Within r2SCAN+rVV10, LaBiCl6 (C2/m) is found to have a DOS effective mass m*_DOS (holes) of 2.2 mₑ, a VB effective density of states at 300 K of 8e+19 cm^-3 and an energy offset between the first and second valence bands of 0.43 eV.

Within r2SCAN+rVV10, the thallium rhenium bromide Tl₂ReBr₆ (P1̄) is found to have a DOS effective mass m*_DOS (holes) of 5.5 mₑ, a VB effective density of states at 300 K of 3.2e+20 cm^-3 and a ΔE to next VB (same spin) of 0.00 eV.

SnTeSe₄ (C2/m) was studied in r2SCAN+rVV10, where its DOS effective mass m*_DOS (holes) equals 0.91 mₑ, its VB effective density of states at 300 K equals 2.2e+19 cm^-3 and its energy offset between the first and second valence bands equals 0.69 eV.